When Rb3K(O2)4 (space group I-42m) is calculated with DFT-r2SCAN, the unit-cell volume is 495.4 Å³, the number of formula units Z is 2 and the volume per atom is 20.64 Å³.
When NdNi4Sn (space group Cmmm) is calculated with DFT-PBEsol, the unit-cell volume is 181.1 Å³ and the number of formula units Z is 2.